Computed values

PET-OMAD-S (machine-learned potential) run on Hf2Si2CGe3 (#35) finished: volume of the conventional unit cell = 292.7 Å³, number of atoms in the cell = 16
HSE06 run on Bi2CaF8 (#139) finished: volume of the unit cell = 350.2 Å³, number of atoms in the cell = 22
r²SCAN run on GdGaGe (P3m1) finished: volume of the unit cell (Z = 1) = 64.26 Å³
CHGNet 0.3.0 (machine-learned potential) run on Bi4Ba5 (#64) finished: unit-cell volume = 1627 Å³, number of atoms in the cell = 36